Calculated properties

## (011) AlCuS4Sn surface [Imma]
the study of adsorption in HSE06 (starting from r2SCAN+rVV10's structures) results
Ead of H using HSE06: -1.35 eV

## (10-10) AlCV2 MAX phase surface
the study of adsorption in HSE06 (starting from r2SCAN's structures) results
Ead of H using HSE06: -0.56 eV

## ZrNb3C4 [R-3m], (01-18) surface
the study of adsorption in HSE06 (starting from r2SCAN's structures) results
Ead of H using HSE06: -0.155 eV

## (100) ordered Zr0.75Ti0.25As surface [Pm-3m]
the study of adsorption in HSE06 (starting from r2SCAN's structures) results
remark: on one of two sides that nearly tie
Ead of H using HSE06: 0.25 eV
ΔE_ads(OH) at the HSE06 level: -1.026 eV
HSE06 adsorption energy of H relative to that of OH: 1.28 eV

## (100) C2NiSc surface [Amm2]
the study of adsorption in HSE06 (starting from r2SCAN's structures) results
Ead of H using HSE06: -0.97 eV
ΔE_ads(CO) at the HSE06 level: -1.82 eV
HSE06 adsorption energy of H relative to that of CO: 0.85 eV